DFT results

Zr3P (Cmcm)
functional: r2SCAN
unit cell volume (16 atoms): 320.2 Å³

Ba3GaO5 (I4/mcm)
functional: r2SCAN
unit cell volume (36 atoms): 618.7 Å³